First-principles data

r2SCAN shifted to the HSE06 gap gives Cs2AgPdO4 (space group Amm2) a n∞ of 2.13, a clamped-ion dielectric permittivity ε(∞) of 4.55, a long-wavelength Δn of 0.961, a birefringence Δn at 589 nm of 1.475, a lowest photon energy with direct absorption coefficient α_dir ≥ 1 μm⁻¹ of 1.66 eV and a theoretical absorption onset relative to the band gap of 0.11 eV.